Computed values

NbGaSrBaO6 [R-3m, no. 166], 2/2 superlattice | DFT-HSE06 | volume 13 Å³/atom